Computed values

When Li$_5$SrMgBi$_3$ (R3m) (temperature: 600, bands: hse06, carriers: electrons, doping: 19) is calculated with strained cells' levels (r2SCAN, without spin-orbit coupling), the deformation potential constant E$_1$ for electrons is 2.3 eV.
When YHfFe$_{10}$ (Pmmm) is calculated with DFT (r2SCAN), the computed band-gap energy (incl. SOC) is 0.00 eV.